r2SCAN+U predicts that trigonal MgSnVF6 (#163) (remark: without LO-TO splitting) has a highest zone-center phonon frequency of 515 cm⁻¹.